Simulation summary

Calculations on trigonal Pd2RhIn3 intermetallic (P-3m1) with GGA-PBEsol yield a lowest q = 0 optical phonon frequency ν_opt (minus sign if imaginary) of 72.22 cm-1.
Calculations on hexagonal lithium niobium oxide (LiNbO2) (P6_3/mmc) (biaxially strained by -1% in the (10-10) plane) with HSE06 yield a lowest q = 0 optical phonon frequency ν_opt (minus sign if imaginary) of 72.45 cm-1.
With GGA-PBEsol, we obtain for MoSi (P4/nmm) a lowest q = 0 optical phonon frequency ν_opt (minus sign if imaginary) of 223.3 cm-1, a 300 K lattice-scattering resistivity in the basal plane of 15.67 μΩ-cm, a 300 K lattice-scattering resistivity along c of 21.16 μΩ-cm, an electron-phonon mass enhancement parameter λ of 0.232 and an electronic mean free path at room temperature of 11.04 nm.
With r²SCAN, we obtain for cubic strontium calcium oxide (Sr3CaO4) (Pm-3m) (-1% strain applied along the [001] axis) a lowest q = 0 optical phonon frequency ν_opt (minus sign if imaginary) of 90.54 cm-1.
With PET-OMat-S (machine-learned potential), we obtain for HfZrTiN3 (P3m1) a lowest q = 0 optical phonon frequency ν_opt (minus sign if imaginary) of 118.3 cm-1.
With PET-OMat-S (machine-learned potential), we obtain for tetragonal AgNi2Ga intermetallic (P4/mmm) (using the PdNi2Ga cell parameters) a lowest q = 0 optical phonon frequency ν_opt (minus sign if imaginary) of 98.35 cm-1.
With HSE06, we obtain for monoclinic tantalum molybdenum nitride (TaMo2N) (C2/m) (using the TaV2N cell parameters) a lowest q = 0 optical phonon frequency ν_opt (minus sign if imaginary) of 165.4 cm-1.
Calculations on ScAg2GaS4 (I-4) with GGA-PBEsol yield a lowest q = 0 optical phonon frequency ν_opt (minus sign if imaginary) of 31.77 cm-1, a ⟨ε∞⟩ of 7.184 and a n∞ (orientational average) of 2.680.